Task: estimate the r²SCAN result for Cu1 F6 Li4 (C2/m, #12) (remark: the magnetic order is undecided).
Answer: magnetic moment 1.00 μB per formula unit